Calculated properties

According to r2SCAN+DMFT at 600 K with a fixed double counting, L12 CoNi3 (No. 221) has a magnetic-ion contribution to the states at the poorer edge of the DMFT gap (0 if there is no gap or a wide band sets it) of 0.00 %.